First-principles data

orthorhombic GePt4 (#65) was studied in BEEF-vdW, where its cell volume per atom equals 17 Å³ per atom.
CdGa5O8 (F-43m) was studied in r2SCAN meta-GGA, where its cell volume per atom equals 11 Å³ per atom.